{"formula": "CuAu-ordered In0.5Ga0.5Sb", "xc": "r2SCAN+rVV10", "bulk-to-shear modulus ratio": 1.84, "vl [km s⁻¹]": 3.91, "transverse elastic wave velocity vt [km s⁻¹]": 2.20, "Debye sound velocity vD [km s⁻¹]": 2.44, "Debye temperature θD [K]": 230, "minimum lattice thermal conductivity κ_min [W/mK]": 0.46}
{"formula": "CaGd4O7 (calcium gadolinium oxide)", "sg": "P-1", "xc": "r2SCAN", "modulus of elasticity in shear [GPa]": 51.2, "elastic modulus [GPa]": 136, "Poisson coefficient": 0.33, "density ρ [g/cc]": 7.23, "bulk modulus B [GPa]": 130, "universal anisotropy factor AU": 0.70}
{"formula": "Nb3In6Si (niobium indium silicide)", "sg": "P4bm", "xc": "r2SCAN", "remark": "the magnetic order is undecided", "net magnetization [μB/atom]": 0.03}
{"formula": "amorphous HfO2 with a Hf3Ru overlayer", "xc": "r2SCAN with HSE06 band edges", "remark": "a learned potential made the glass; doubtful", "EF − Ev at the interface [eV]": 4.49}
{"formula": "CaAgSb (calcium silver antimonide)", "sg": "F-43m", "xc": "r2SCAN+rVV10 shifted to the HSE06 gap", "direct optical absorption coefficient α at λ = 589 nm [per μm]": 27, "ideal solar cell efficiency for a 0.5 μm thick absorber with direct absorption only [%]": 13.2}
{"formula": "BiAlTeO6", "sg": "P312", "case": "holes", "xc": "HSE06 + spin-orbit coupling", "maximum power factor divided by relaxation time at 300 K with a Seebeck coefficient magnitude of at least 100 μV/K [×10¹⁰ W/(m K² s)]": 6.5, "maximum power factor divided by relaxation time at 600 K with a Seebeck coefficient magnitude of at least 100 μV/K [×10¹⁰ W/(m K² s)]": 30}
{"formula": "Ba3Al3As5 (barium aluminum arsenide)", "sg": "R-3c", "xc": "r2SCAN+rVV10", "average atomic basin volume of barium from Bader analysis [Å^3]": 29.2, "average atomic basin volume of aluminum from Bader analysis [Å^3]": 7.6, "average atomic basin volume of arsenic from Bader analysis [Å^3]": 41.5}
{"formula": "wolframite-type InVO4", "xc": "r2SCAN", "number of electrons in occupied 5s states per In atom": 0.5, "VBM-referenced center of mass of the occupied In 5s partial DOS [eV]": -5.26, "number of electrons in occupied 5p states per In atom": 0.6, "VBM-referenced center of mass of the occupied In 5p partial DOS [eV]": -3.76, "number of electrons in occupied 3d states per V atom": 2.8, "VBM-referenced center of mass of the occupied V 3d partial DOS [eV]": -3.51}
{"formula": "C10H8Br2CdCl2N2", "sg": "P2_1/c", "xc": "r2SCAN+rVV10", "average Bader charge of N [e]": -1.33, "average Bader charge of H [e]": 0.11, "average Bader charge of Cd [e]": 1.24, "average Bader charge of C [e]": 0.20, "average Bader charge of Br [e]": -0.05, "average Bader charge of Cl [e]": -0.68}
{"formula": "Ti0.53Nb0.37La0.1Ox glass", "xc": "r2SCAN+rVV10", "remark": "a learned potential made the glass", "density ρ [g/cc]": 4.457, "Young's modulus E [GPa]": 94.187, "average cation CN": 5.812, "bond length (mean) [Å]": 2.027, "formation energy [eV atom⁻¹]": -3.170}
{"formula": "Ho5ErN6 (holmium erbium nitride)", "sg": "C2/m", "xc": "r2SCAN", "remark": "4f levels left out", "ΔE_hull [meV atom⁻¹]": 2, "density ρ [g/cc]": 10.47}
{"formula": "intermetallic Ca3LaNi2", "sg": "C2/m", "xc": "r2SCAN+rVV10", "net magnetization [μB/atom]": 0.00}
{"formula": "HoFeO3", "sg": "Pnma", "xc": "r2SCAN+U", "C11 [GPa]": 345, "C12 [GPa]": 151, "C13 [GPa]": 149, "C22 [GPa]": 282, "C23 [GPa]": 129, "C33 [GPa]": 313}
{"formula": "Y4Rh3Pt9", "sg": "Pm-3n", "xc": "r2SCAN", "formation enthalpy [eV atom⁻¹]": -0.93}
{"formula": "Sc3Bi2Se (scandium bismuth selenide)", "sg": "C2/m", "xc": "r2SCAN+rVV10", "C11 [GPa]": 124, "C12 [GPa]": 37.8, "C13 [GPa]": 52.0, "C22 [GPa]": 124, "C23 [GPa]": 51.4, "C33 [GPa]": 113}
{"formula": "Heusler Co2MnSi", "case": "dilute substitutional B on the Si site", "xc": "r2SCAN", "solution energy at the solubility limit [eV]": 1.74, "solute-induced volume change [Å³ per solute atom]": -5.7}
{"formula": "LaZn3In", "sg": "I4mm", "xc": "PBEsol", "lowest zone-center optical phonon frequency (negative if imaginary) [cm-1]": 32.26}
{"formula": "ScMgSb (scandium magnesium antimonide)", "sg": "P4/nmm", "xc": "r2SCAN", "formation enthalpy [eV atom⁻¹]": -0.64}
{"formula": "RaF2", "sg": "Fm-3m", "xc": "r2SCAN+rVV10", "computed electronic band gap [eV]": 6.49}
{"formula": "Zr2O3 (zirconium oxide)", "sg": "Pmc2_1", "xc": "PBEsol", "mean atomic volume [A^3/atom]": 11.1}
{"formula": "AgAlPbSe4 (silver aluminum lead selenide)", "sg": "I-4", "xc": "SCAN+rVV10", "directionally averaged hole effective mass (harmonic mean) [mₑ]": 0.273}
{"formula": "CaPdSi (calcium palladium silicide)", "sg": "P2_1/c", "xc": "PBEsol", "bulk modulus B0 [GPa]": 74}
{"formula": "CsLa(CO3)2", "sg": "C2/c", "xc": "r2SCAN", "m* of holes at 6° from the normal to (001) [mₑ]": 3.2, "hole mass 6° off the a-axis [mₑ]": 15, "m*h,b [mₑ]": 16}
{"formula": "BiMgFe2O6 (bismuth magnesium iron oxide)", "sg": "R3", "xc": "r2SCAN+U", "Fermi-level density of states g(EF) in the presence of SOC [per eV per atom]": 0.07}